Calculated properties

CsYS2 (space group #166) | r2SCAN meta-GGA | volume of the unit cell (hexagonal axes): 350.3 Å³ | number of formula units Z: 3
CdZn5S4Te2 (space group #156) | DFT (PBEsol) | volume of the unit cell: 273.0 Å³ | number of formula units Z: 1 | volume per atom: 22.75 Å³
chalcopyrite CuGaS2 | PET-OMat-S (machine-learned potential) | unit cell volume: 305.7 Å³ | number of atoms in the cell: 16 | volume per atom: 19.11 Å³
Ta2NbMo3 (space group P4/mmm) | DFT (PBEsol) | conventional cell volume (6 atoms): 97.89 Å³
ScGaAu2O6 (space group P2/m) | DFT-LDA | conventional cell volume: 118.4 Å³ | number of formula units Z: 1
AuCd2Ga (space group #160) | HSE06 hybrid DFT | cell volume V (hexagonal axes): 265.1 Å³ | number of formula units Z: 3 | volume per atom: 22.09 Å³
GeSi5 (space group #12) | GFN1-xTB (tight binding) | unit cell volume (24 atoms): 537.7 Å³
MnV2O4 (space group Fd-3m) | optB86b-vdW | cell volume: 593.6 Å³ | number of atoms in the cell: 56
CdHgZn2S4 (space group #40) | r2SCAN meta-GGA | unit cell volume: 719.1 Å³ | number of atoms in the cell: 32
Co2Al3 (space group #139) | DFT (PBEsol) | unit cell volume: 121.0 Å³ | number of atoms in the cell: 10
Ru2VGe (space group #225) | HSE06 hybrid DFT | cell volume V (Z = 4): 212.3 Å³
TiTaH7As4O18 (space group #1) | r2SCAN meta-GGA | unit cell volume: 342.2 Å³ | number of atoms in the cell: 31
C16H10FNOS (space group #2) | r2SCAN+rVV10 | volume of the unit cell (Z = 2): 648.6 Å³ | volume per atom: 10.81 Å³
Mn3Ga4 (space group #166) | DFT (PBEsol) | unit cell volume (hexagonal axes): 292.4 Å³ | number of atoms in the cell: 21 | volume per atom: 13.92 Å³
Sr2Cu2BiSb (space group P-4m2) | HISS+SOC | volume of the unit cell: 320.8 Å³ | number of atoms in the cell: 12
Sr2CoO2Br2 (space group #139) | r2SCAN+rVV10 | cell volume V: 269.8 Å³ | number of formula units Z: 2